GGA-PBEsol gives orthorhombic TiTaIrNi<sub>5</sub> (space group Pmm2, #25) (under biaxial strain of -1.5% in the (010) plane) an energy difference ΔE with respect to the unstrained lattice of 7.013 meV atom⁻¹ and a half-trace of the in-plane stress tensor (compression negative) of -6.356 GPa.

optB88-vdW gives monoclinic CuSn<sub>2</sub>GaO<sub>4</sub> (space group C2/m, #12) (+2% [001] uniaxial strain) an energy difference ΔE with respect to the unstrained lattice of 2.577 meV atom⁻¹ and a σ<sub>uniaxial</sub> (tensile > 0) of 2.755 GPa.